Calculated properties

bismuth tungsten oxide (Bi2WO6) (Pca2_1), at 300 K / r²SCAN / median mean free path of heat carriers 3.0 nm / median v_g (heat carriers) 2.0 km s⁻¹ / thermal-conductivity-weighted median phonon lifetime 3.0 ps
CaPdSi3 (I4mm) / r²SCAN / ω_p 5.07 eV / root-mean-square Fermi velocity 7.76 ×10⁵ m/s / ρ_0 × λ 15.7 ×10⁻¹⁶ Ω m² / lowest plasma frequency ω_p 4.10 eV / maximum plasma energy ħω_p 5.49 eV / ρ × λ (best axis) 14.0 ×10⁻¹⁶ Ω m²
CrRh5Pt6 (Immm) / r²SCAN / local magnetic moment on Cr -2.95 μ_B
Sr3Al2Ge2 (Immm) / HSE06 + SOC / undoped electrical conductivity over relaxation time at 300 K 130 ×10¹⁸ per Ω m s / undoped electrical conductivity over relaxation time at 600 K 120 ×10¹⁸ per Ω m s / undoped electrical conductivity over relaxation time at 900 K 120 ×10¹⁸ per Ω m s